Calculated properties

LiP₇ in I4₁/acd was studied in r²SCAN, where its band gap pressure coefficient equals -68.0 meV/GPa, its calculated dE_g/d ln V equals 1.46 eV, its calculated volume deformation potential of the minimum direct band gap equals 1.44 eV and its K equals 21.5 GPa.
Within r²SCAN, La₃NbO₄Se₂F₂ in Pnma is found to have a shear modulus of 50.8 GPa, an E-modulus of 131 GPa, a Poisson's ratio of 0.29, a ρ_calc of 6.18 g/cm3, a K of 101 GPa and an elastic anisotropy index Aᵁ of 0.31.